DFT results

1. Ba3LaY2Te6 [C2/m]: r2SCAN+rVV10 (remark: metallic, and in good metals electrons carry most of the heat) K/μ 1.83, longitudinal sound velocity 3.75 km s⁻¹, shear wave velocity 2.11 km s⁻¹, mean sound speed 2.35 km s⁻¹, Debye temperature 212 K, minimum lattice contribution to the thermal conductivity 0.41 W/mK
2. K2Mn3S4 [P2/c]: DFT (r2SCAN) K/μ 1.98, longitudinal sound velocity 4.10 km s⁻¹, shear wave velocity 2.25 km s⁻¹, mean sound speed 2.51 km s⁻¹, Debye temperature 261 K, minimum lattice contribution to the thermal conductivity 0.58 W/mK